Calculated properties

Zr3Pt5 in P4/mmm, #123 | DFT-r2SCAN | spectral position of the reflectivity minimum: 700 nm | reflectance R(λ_dip): 37 %
ordered IrAl0.5Ga0.5 in Fm-3m, #225, with the lattice vectors of Ir2ZnGa | DFT-HSE06 | N(E) within ~0.2 eV of EF: 0.181 states/eV per atom | ⟨vF⟩: 5.770 10⁵ m/s
HfTiRuRh in F-43m, #216 | DFT-r2SCAN | density of states at the Fermi level: 0.85 per eV per atom
beta-Si3N4 in P63/m, C on Si's site | DFT-HSE06 (remark: C_Si(-4) can rearrange into a lower defect; some electrons of C_Si(-4) may be the host's own; C_Si(-4) may not be converged) | metastable transition level (3-/4-) above Ev: 5.39 eV | metastable transition level (3-/4-) below Ec: 0.39 eV
CaZr2IrO8 in Cmmm | DFT-r2SCAN | average partial charge on calcium by Bader partitioning: 1.61 e | average partial charge on zirconium by Bader partitioning: 2.67 e | average partial charge on iridium by Bader partitioning: 2.36 e | average partial charge on oxygen by Bader partitioning: -1.16 e
MnPdAuIn in F-43m | DFT-r2SCAN | imaginary dielectric function ε2 (interband only) at 3 eV: 11 | imaginary dielectric function ε2 (interband only) at 5 eV: 6.4
Y2GeMoO8 in I-4, #82 | DFT-r2SCAN | ΔE_hull: 0.0 meV per atom | E_coh per atom: 6.28 eV atom⁻¹ | mass density: 5.50 g/cc
Y2MgPd3Al4 in P-4m2, #115 | DFT-r2SCAN | free-carrier plasma energy without interband screening: 5.04 eV | minimum unscreened plasma energy over polarizations: 2.95 eV | lowest plasmon frequency: 14.22 eV | −ε1/ε2 at 633 nm: 1.1 | solar-weighted absorptance of an optically thick sample: 32 % | visible light transmittance of a 10 nm film: 48 %